{"compound": "Co7PtNi2", "space_group": "P3m1", "method": "DFT (PBEsol)", "unit cell volume (10 atoms) [Å³]": 110.4, "volume per atom [Å³]": 11.04}
{"compound": "orthorhombic Sn₄Rh₂Sr", "space_group": "Pnma", "method": "DFT (r2SCAN)", "volume of the conventional unit cell [Å³]": 611.0, "number of atoms in the cell": 28, "volume per atom [Å³]": 21.82}
{"compound": "Ti4SiC2S", "space_group": "P-6m2", "method": "PET-OMat-S (machine-learned potential)", "unit cell volume [Å³]": 102.1, "number of atoms in the cell": 8}
{"compound": "Y3HO3ClF", "space_group": "P-3m1", "method": "r2SCAN+rVV10", "cell volume [Å³]": 274.1, "number of atoms in the cell": 18}